{"compound": "Cu2GaAlTe4", "space_group": "#121", "system": "negative charge carriers (e⁻)", "method": "HSE06 + spin-orbit coupling", "Seebeck coefficient α for a doping density of 1e+18/cm³ at 300 K [μV/K]": -362, "Seebeck coefficient α for a doping density of 1e+19/cm³ at 300 K [μV/K]": -179, "Seebeck coefficient α for a doping density of 1e+20/cm³ at 300 K [μV/K]": -58}
{"compound": "La2ReO5", "space_group": "#87", "system": "mobile holes (h⁺)", "method": "HSE06 + spin-orbit coupling", "Seebeck coefficient α for a doping density of 1e+18/cm³ at 300 K [μV/K]": 750, "Seebeck coefficient α for a doping density of 1e+19/cm³ at 300 K [μV/K]": 551, "Seebeck coefficient α for a doping density of 1e+20/cm³ at 300 K [μV/K]": 352, "Seebeck coefficient α for a doping density of 1e+21/cm³ at 300 K [μV/K]": 145}
{"compound": "BaSrBi2O6", "space_group": "#4", "system": "negative charge carriers (e⁻)", "method": "r2SCAN + spin-orbit coupling", "remark": "The undoped crystal's own electrons and holes change the coefficient by 10 μV/K or more up to 10¹⁸ per cm³ at 600 K and up to 10¹⁹ at 900 K, and the second set's often at heavier doping and lower temperature too. Those values hang on the gap, and on giving electrons and holes the same relaxation time. r2SCAN usually makes a gap too narrow. HSE06 gives these bands a gap of 1.00 eV", "Seebeck coefficient α for a doping density of 1e+18/cm³ at 300 K [μV/K]": -373, "Seebeck coefficient α for a doping density of 1e+19/cm³ at 300 K [μV/K]": -190, "Seebeck coefficient α for a doping density of 1e+20/cm³ at 300 K [μV/K]": -82, "Seebeck coefficient α for a doping density of 1e+21/cm³ at 300 K [μV/K]": -33}
{"compound": "Zr3Ni4Sb2As2", "space_group": "#121", "system": "negative charge carriers (e⁻)", "method": "HSE06 + spin-orbit coupling", "Seebeck coefficient α for a doping density of 1e+18/cm³ at 300 K [μV/K]": -406, "Seebeck coefficient α for a doping density of 1e+19/cm³ at 300 K [μV/K]": -220, "Seebeck coefficient α for a doping density of 1e+20/cm³ at 300 K [μV/K]": -118, "Seebeck coefficient α for a doping density of 1e+21/cm³ at 300 K [μV/K]": -49}
{"compound": "Ho2Mo2C3", "space_group": "C2/m", "system": "holes", "method": "r2SCAN + spin-orbit coupling", "remark": "The undoped crystal's own electrons and holes change the coefficient by 10 μV/K or more up to 10²¹ per cm³ at 300 K, up to 10²¹ at 600 K and up to 10²¹ at 900 K, and the second set's often at heavier doping and lower temperature too. Those values, of which some even have their sign reversed, hang on the overlap, and on giving electrons and holes the same relaxation time. r2SCAN can close a real gap", "Seebeck coefficient α for a doping density of 1e+18/cm³ at 300 K [μV/K]": -10, "Seebeck coefficient α for a doping density of 1e+19/cm³ at 300 K [μV/K]": -10, "Seebeck coefficient α for a doping density of 1e+20/cm³ at 300 K [μV/K]": -10, "Seebeck coefficient α for a doping density of 1e+21/cm³ at 300 K [μV/K]": -2}
{"compound": "Ag2HgGeSe3S", "space_group": "#8", "system": "mobile holes (h⁺)", "method": "HSE06 + spin-orbit coupling", "Seebeck coefficient α for a doping density of 1e+18/cm³ at 300 K [μV/K]": 457, "Seebeck coefficient α for a doping density of 1e+19/cm³ at 300 K [μV/K]": 268, "Seebeck coefficient α for a doping density of 1e+20/cm³ at 300 K [μV/K]": 129, "Seebeck coefficient α for a doping density of 1e+21/cm³ at 300 K [μV/K]": 72}
{"compound": "Zn2SnSiAs4", "space_group": "I-4", "system": "holes", "method": "r2SCAN + spin-orbit coupling", "remark": "The undoped crystal's own electrons and holes change the coefficient by 10 μV/K or more up to 10¹⁸ per cm³ at 900 K, and the second set's often at heavier doping and lower temperature too. Those values hang on the gap, and on giving electrons and holes the same relaxation time. r2SCAN usually makes a gap too narrow. HSE06 gives these bands a gap of 1.31 eV", "Seebeck coefficient α for a doping density of 1e+18/cm³ at 300 K [μV/K]": 449, "Seebeck coefficient α for a doping density of 1e+19/cm³ at 300 K [μV/K]": 263, "Seebeck coefficient α for a doping density of 1e+20/cm³ at 300 K [μV/K]": 118, "Seebeck coefficient α for a doping density of 1e+21/cm³ at 300 K [μV/K]": 45}
{"compound": "elpasolite Cs2KYF6", "system": "negative charge carriers (e⁻)", "method": "r2SCAN + spin-orbit coupling", "Seebeck coefficient α for a doping density of 1e+18/cm³ at 300 K [μV/K]": -399, "Seebeck coefficient α for a doping density of 1e+19/cm³ at 300 K [μV/K]": -209, "Seebeck coefficient α for a doping density of 1e+20/cm³ at 300 K [μV/K]": -66}